First-principles data

[DFT-PBEsol] RhSn [P63/mmc]: softest optical mode frequency at q = 0 (negative if unstable) = 146.9 cm-1, average linear thermal expansion coefficient at 300 K = 6.314 ppm/K, overall Grueneisen parameter (T = 300 K) = 1.332, CP(T = 300 K) = 48.70 J/(mol K), S_298.15 = 76.02 J/(mol K)
[DFT-PBEsol] W2RuPt [P4/mmm]: softest optical mode frequency at q = 0 (negative if unstable) = 120.5 cm-1, average linear thermal expansion coefficient at 300 K = 6.306 ppm/K, CTE perpendicular to c at 300 K = 5.981 ppm/K, linear thermal expansion coefficient parallel to the c axis at 300 K = 6.958 ppm/K, overall Grueneisen parameter (T = 300 K) = 2.336, CP(T = 300 K) = 98.00 J/(mol K)
[DFT-r2SCAN] AlB3P3As [Pm]: softest optical mode frequency at q = 0 (negative if unstable) = 107.8 cm-1, average linear thermal expansion coefficient at 300 K = 3.892 ppm/K, overall Grueneisen parameter (T = 300 K) = 0.752, CP(T = 300 K) = 139.44 J/(mol K), S_298.15 = 113.28 J/(mol K)
[DFT-PBEsol] beta-TaNO [P21/c]: softest optical mode frequency at q = 0 (negative if unstable) = 131.3 cm-1, average linear thermal expansion coefficient at 300 K = 4.179 ppm/K, overall Grueneisen parameter (T = 300 K) = 1.312, CP(T = 300 K) = 53.28 J/(mol K), S_298.15 = 48.93 J/(mol K)
[DFT-PBEsol] CaCd2Sb2 [P-3m1]: softest optical mode frequency at q = 0 (negative if unstable) = 43.75 cm-1, average linear thermal expansion coefficient at 300 K = 15.79 ppm/K, CTE perpendicular to c at 300 K = 13.11 ppm/K, linear thermal expansion coefficient parallel to the c axis at 300 K = 21.14 ppm/K, overall Grueneisen parameter (T = 300 K) = 1.464, CP(T = 300 K) = 124.20 J/(mol K)
[DFT-r2SCAN] scheelite-type ScVO4: softest optical mode frequency at q = 0 (negative if unstable) = 180.0 cm-1, average linear thermal expansion coefficient at 300 K = 6.653 ppm/K, overall Grueneisen parameter (T = 300 K) = 1.191, CP(T = 300 K) = 109.50 J/(mol K), S_298.15 = 99.12 J/(mol K); vs experiment: ScVO4 (zircon, I41/amd): linear thermal expansion coefficient = 4.05 10⁻⁶/K (along a, 293 to 1473 K, high-temperature XRD)
[DFT-PBEsol] D022 TiAl3: softest optical mode frequency at q = 0 (negative if unstable) = 203.1 cm-1, average linear thermal expansion coefficient at 300 K = 10.56 ppm/K, CTE perpendicular to c at 300 K = 10.68 ppm/K, linear thermal expansion coefficient parallel to the c axis at 300 K = 10.34 ppm/K, overall Grueneisen parameter (T = 300 K) = 1.496, CP(T = 300 K) = 89.92 J/(mol K); vs experiment: linear thermal expansion coefficient = 10.65 10⁻⁶/K (293 to 1143 K), linear thermal expansion coefficient = 13.5 10⁻⁶/K, linear thermal expansion coefficient = 14 10⁻⁶/K, heat capacity = 98.38 J/(mol K) (298 K)
[DFT-PBEsol] CaMgS2 [R-3m]: softest optical mode frequency at q = 0 (negative if unstable) = 175.1 cm-1, average linear thermal expansion coefficient at 300 K = 14.24 ppm/K, CTE perpendicular to c at 300 K = 14.41 ppm/K, linear thermal expansion coefficient parallel to the c axis at 300 K = 13.90 ppm/K, overall Grueneisen parameter (T = 300 K) = 1.553, CP(T = 300 K) = 92.92 J/(mol K)
[PET-OMAD-S (machine-learned potential)] ScInAl2N4 [P2/m]: softest optical mode frequency at q = 0 (negative if unstable) = 150.4 cm-1, average linear thermal expansion coefficient at 300 K = 8.465 ppm/K, overall Grueneisen parameter (T = 300 K) = 1.829, CP(T = 300 K) = 151.20 J/(mol K), S_298.15 = 124.96 J/(mol K)
[PET-OMAD-S (machine-learned potential)] TaV2N3 [R32]: softest optical mode frequency at q = 0 (negative if unstable) = 283.5 cm-1, average linear thermal expansion coefficient at 300 K = 5.396 ppm/K, CTE perpendicular to c at 300 K = 5.039 ppm/K, linear thermal expansion coefficient parallel to the c axis at 300 K = 6.109 ppm/K, overall Grueneisen parameter (T = 300 K) = 1.560, CP(T = 300 K) = 107.10 J/(mol K)
[DFT-r2SCAN] BaSrMg4 [F-43m]: softest optical mode frequency at q = 0 (negative if unstable) = 93.78 cm-1, average linear thermal expansion coefficient at 300 K = 21.24 ppm/K, overall Grueneisen parameter (T = 300 K) = 1.268, CP(T = 300 K) = 151.68 J/(mol K), S_298.15 = 241.98 J/(mol K)
[DFT-r2SCAN] VP2 [C2/m]: softest optical mode frequency at q = 0 (negative if unstable) = 224.6 cm-1, average linear thermal expansion coefficient at 300 K = 6.889 ppm/K, overall Grueneisen parameter (T = 300 K) = 1.293, CP(T = 300 K) = 63.06 J/(mol K), S_298.15 = 55.95 J/(mol K)
[DFT-PBEsol] TiRu2Ge [Fm-3m]: softest optical mode frequency at q = 0 (negative if unstable) = 209.6 cm-1, average linear thermal expansion coefficient at 300 K = 7.178 ppm/K, overall Grueneisen parameter (T = 300 K) = 1.945, CP(T = 300 K) = 92.76 J/(mol K), S_298.15 = 108.28 J/(mol K)
[PET-OMAD-S (machine-learned potential)] YVB4 [P6/mmm]: softest optical mode frequency at q = 0 (negative if unstable) = 205.9 cm-1, average linear thermal expansion coefficient at 300 K = 5.105 ppm/K, CTE perpendicular to c at 300 K = 4.733 ppm/K, linear thermal expansion coefficient parallel to the c axis at 300 K = 5.851 ppm/K, overall Grueneisen parameter (T = 300 K) = 1.095, CP(T = 300 K) = 98.22 J/(mol K)
[PET-OMAD-S (machine-learned potential)] 2H-AuAlO2: softest optical mode frequency at q = 0 (negative if unstable) = 60.51 cm-1, average linear thermal expansion coefficient at 300 K = 7.503 ppm/K, CTE perpendicular to c at 300 K = 8.833 ppm/K, linear thermal expansion coefficient parallel to the c axis at 300 K = 4.841 ppm/K, overall Grueneisen parameter (T = 300 K) = 1.471, CP(T = 300 K) = 75.08 J/(mol K)
[PET-OMAD-S (machine-learned potential)] Pt2CdGa [P4/mmm]: softest optical mode frequency at q = 0 (negative if unstable) = 60.88 cm-1, average linear thermal expansion coefficient at 300 K = 13.24 ppm/K, overall Grueneisen parameter (T = 300 K) = 2.502, CP(T = 300 K) = 99.52 J/(mol K), S_298.15 = 165.92 J/(mol K)
[DFT-PBEsol] NbAl [P21/m]: softest optical mode frequency at q = 0 (negative if unstable) = 157.9 cm-1, average linear thermal expansion coefficient at 300 K = 7.393 ppm/K, overall Grueneisen parameter (T = 300 K) = 1.455, CP(T = 300 K) = 46.14 J/(mol K), S_298.15 = 52.58 J/(mol K)
[PET-OMAD-S (machine-learned potential)] cubic BaNbO3, at 5 GPa: softest optical mode frequency at q = 0 (negative if unstable) = 140.5 cm-1, average linear thermal expansion coefficient at 300 K = 6.168 ppm/K, overall Grueneisen parameter (T = 300 K) = 1.454, CP(T = 300 K) = 101.65 J/(mol K), S_298.15 = 107.65 J/(mol K)
[DFT-PBEsol] BaO [P63/mmc], wurtzite starting geometry: softest optical mode frequency at q = 0 (negative if unstable) = 75.37 cm-1, average linear thermal expansion coefficient at 300 K = 9.620 ppm/K, CTE perpendicular to c at 300 K = 5.330 ppm/K, linear thermal expansion coefficient parallel to the c axis at 300 K = 18.20 ppm/K, overall Grueneisen parameter (T = 300 K) = 1.135, CP(T = 300 K) = 46.80 J/(mol K); vs experiment: BaO (Fm-3m): linear thermal expansion coefficient = 12.8 10⁻⁶/K, heat capacity = 45.31 J/(mol K) (298 K); BaO (NaCl type, Fm-3m): linear thermal expansion coefficient = 12.8 10⁻⁶/K (mean coefficient on heating, labelled alpha-1000); BaO (cubic, Fm-3m): linear thermal expansion coefficient = 17.8 10⁻⁶/K; BaO (rock salt, Fm-3m): Grüneisen parameter = 1.598 (296 K)
[PET-OMAD-S (machine-learned potential)] Mg2SrS3 [P-3m1]: softest optical mode frequency at q = 0 (negative if unstable) = 105.0 cm-1, average linear thermal expansion coefficient at 300 K = 17.02 ppm/K, CTE perpendicular to c at 300 K = 19.68 ppm/K, linear thermal expansion coefficient parallel to the c axis at 300 K = 11.71 ppm/K, overall Grueneisen parameter (T = 300 K) = 1.773, CP(T = 300 K) = 141.78 J/(mol K)
[PET-OMAD-S (machine-learned potential)] InGaO3 II: softest optical mode frequency at q = 0 (negative if unstable) = 82.63 cm-1, average linear thermal expansion coefficient at 300 K = 6.176 ppm/K, CTE perpendicular to c at 300 K = 7.362 ppm/K, linear thermal expansion coefficient parallel to the c axis at 300 K = 3.801 ppm/K, overall Grueneisen parameter (T = 300 K) = 1.184, CP(T = 300 K) = 98.15 J/(mol K)
[DFT-PBEsol] B33 ZrAl: softest optical mode frequency at q = 0 (negative if unstable) = 126.8 cm-1, average linear thermal expansion coefficient at 300 K = 7.923 ppm/K, overall Grueneisen parameter (T = 300 K) = 1.343, CP(T = 300 K) = 46.78 J/(mol K), S_298.15 = 57.84 J/(mol K)
[PET-OMAD-S (machine-learned potential)] ordered Ga0.5Al0.5N [R3m]: softest optical mode frequency at q = 0 (negative if unstable) = 110.7 cm-1, average linear thermal expansion coefficient at 300 K = 3.713 ppm/K, CTE perpendicular to c at 300 K = 3.840 ppm/K, linear thermal expansion coefficient parallel to the c axis at 300 K = 3.458 ppm/K, overall Grueneisen parameter (T = 300 K) = 0.826, CP(T = 300 K) = 33.42 J/(mol K)
[DFT-PBEsol] Ta2Nb [I4/mmm]: softest optical mode frequency at q = 0 (negative if unstable) = 138.5 cm-1, average linear thermal expansion coefficient at 300 K = 6.796 ppm/K, overall Grueneisen parameter (T = 300 K) = 1.736, CP(T = 300 K) = 75.78 J/(mol K), S_298.15 = 117.21 J/(mol K)